Task: estimate the DFT (r2SCAN) result for a random alloy of CoAl0.733Zr0.267 [Pm-3m].
Answer: mean sizes of spin moments in atomic spheres (Co) 0.81 μB

Q: What does DFT (r2SCAN) give for a randomly mixed alloy of Cu2V1.5As0.5O7 [C2/c]?
A: The mean sizes of spin moments in atomic spheres (Cu) is 0.67 μB.

Task: estimate the DFT (r2SCAN) result for a randomly mixed alloy of Mn0.5Pd0.5NiAs [P-62m].
Answer: mean sizes of spin moments in atomic spheres (Mn) 3.72 μB and mean sizes of spin moments in atomic spheres (Ni) 0.07 μB